DFT results

Q: What does r2SCAN give for intermetallic Zr6CuIn2 [No. 189]?
A: The formation energy relative to the convex hull is 62 meV per atom, the cohesive energy of the solid is 4.99 eV atom⁻¹, the electronic density of states at the Fermi level N(EF) is 1.04 per eV per atom, the bare linear specific-heat coefficient γb is 22.14 mJ/(mol K²) and the crystal density is 7.09 g/cm³.

Q: What does r2SCAN give for intermetallic MgRhPd6 [No. 123]?
A: The formation energy relative to the convex hull is 53 meV per atom, the cohesive energy of the solid is 4.17 eV atom⁻¹, the electronic density of states at the Fermi level N(EF) is 0.92 per eV per atom, the bare linear specific-heat coefficient γb is 17.36 mJ/(mol K²) and the crystal density is 10.63 g/cm³.

Q: What does r2SCAN give for intermetallic Ni5Cu4 [No. 139]?
A: The formation energy relative to the convex hull is 58 meV per atom, the cohesive energy of the solid is 4.26 eV atom⁻¹, the electronic density of states at the Fermi level N(EF) is 0.95 per eV per atom, the bare linear specific-heat coefficient γb is 20.25 mJ/(mol K²) and the crystal density is 9.30 g/cm³.

Task: estimate the r2SCAN result for amorphous Fe72Co17P11 (remark: a learned potential made the glass; some cells are partly ordered).
Answer: vibrational entropy at 300 K 3.45 k_B per atom and zero-point energy per atom 38.6 meV per atom

Q: What does r2SCAN give for the yttrium nickel germanide YNiGe3 [No. 65]?
A: The Cv(50 K) is 36.0 J/(mol K), the Cv(100 K) is 78.5 J/(mol K), the Cv(200 K) is 109.0 J/(mol K), the Cv(298 K) is 117.0 J/(mol K), the Cv(600 K) is 122.5 J/(mol K) and the Cv(1000 K) is 124.0 J/(mol K).

Task: estimate the PBEsol+DMFT result for the cobalt copper selenide Co4CuSe8 [No. 216] (-0.5% (111) biaxial strain).
Answer: Sommerfeld parameter γ 24.74 mJ/(mol K²)

Q: What does r2SCAN give for intermetallic MgRhIr2 [No. 74]?
A: The formation energy relative to the convex hull is 50 meV per atom, the cohesive energy of the solid is 5.59 eV atom⁻¹, the electronic density of states at the Fermi level N(EF) is 0.77 per eV per atom, the bare linear specific-heat coefficient γb is 7.24 mJ/(mol K²), the crystal density is 14.84 g/cm³ and the E_form (SOC) is -0.245 eV atom⁻¹.

Q: What does r2SCAN give for intermetallic La8Ni2Rh [No. 12]?
A: The formation energy relative to the convex hull is 39 meV per atom, the cohesive energy of the solid is 4.46 eV atom⁻¹, the electronic density of states at the Fermi level N(EF) is 0.90 per eV per atom, the bare linear specific-heat coefficient γb is 23.3 mJ/(mol K²) and the crystal density is 6.37 g/cm³.